First-principles data

When Cs3KAu2As2 [Pm] is calculated with r2SCAN+rVV10, the electron density of states mass is 0.42 m_e, the effective density of conduction states at 300 K is 6.7e+18 per cm³, the distance to the next conduction band is 0.69 eV, the hole mass is 1.8 m_e, the hole density of states mass is 1.9 m_e and the effective density of valence states at 300 K is 6.3e+19 per cm³. We ran SevenNet-l3i5 (machine-learned potential) on orthorhombic Sr3Ca3Zn2 [Pmma, no. 51] ((2,2) superlattice) and found that its bulk modulus is 14 GPa. As measured, SrPd5 (P6/mmm) has a density of 9.266 g/cm³ (Cu5Ca type). When hexagonal SrPd5 [P6/mmm, no. 191] is calculated with r2SCAN meta-GGA, the density is 9.24 g/cm³, the energy above competing phases is -12 meV/atom, the cohesive energy is 4.10 eV/atom and the states at Fermi level is 0.87 per eV per atom. When tetragonal Ba5Y8Ni4O21 [I4/m, no. 87] is calculated with r2SCAN+U shifted to the HSE06 gap, the refractive index at long wavelengths is 2.00, the electronic permittivity is 3.99, the refractive index at 589 nm is 2.04, the birefringence at long wavelengths is 0.018, the birefringence at 589 nm is 0.020 and the Abbe number is 36. When rhombohedral CaSc2Au4In [R-3m, no. 166] is calculated with r2SCAN meta-GGA, the nearest neighbours (Sc–Au) is 2.88 Å, the nearest neighbours (Au–In) is 2.89 Å and the nearest neighbours (Ca–Au) is 3.01 Å. When orthorhombic Ni2CuTi5 [Imm2, no. 44] is calculated with EAM (force field) (remark: without LO-TO splitting), the highest zone-center phonon is 316 cm⁻¹. When a Co substitutional on Ga in luzonite-type In3GaAs4 [P-43m, no. 215] (at the defect's most favorable μ limit) is calculated with r2SCAN+rVV10 with HSE06 band edges (remark: further charges may be stable), the formation energy with Fermi level in mid gap is 1.31 eV. We ran r2SCAN meta-GGA on triclinic CeHf7O16 [P-1, no. 2] and found that its shear modulus is 84.7 GPa, its Young's modulus is 224 GPa, its Poisson ratio is 0.32, its density is 9.55 g/cm³, its hydrostatic bulk modulus is 199 GPa and its universal anisotropy index is 0.72. When trigonal LaRhSbO6 [P312, no. 149] is calculated with r2SCAN meta-GGA, the formation energy is -2.00 eV per atom. When monoclinic CoRhSb6 [C2/m, no. 12] is calculated with r2SCAN meta-GGA, the mean Bader charge (Co) is -0.22 e, the mean Bader charge (Rh) is -0.62 e and the mean Bader charge (Sb) is 0.14 e. We ran PET-OMat-S (machine-learned potential) on monoclinic TlVS2O8 [C2/m, no. 12] (remark: without LO-TO splitting) and found that its highest zone-center phonon is 1194 cm⁻¹. We ran r2SCAN meta-GGA on Ce2WMoN6 [P21/c] and found that its interband ε2 (0.5 eV) is 35, its interband ε2 (0.75 eV) is 23, its interband ε2 (1 eV) is 20, its interband ε2 (1.25 eV) is 15, its interband ε2 (1.5 eV) is 8.3 and its interband ε2 (2 eV) is 14.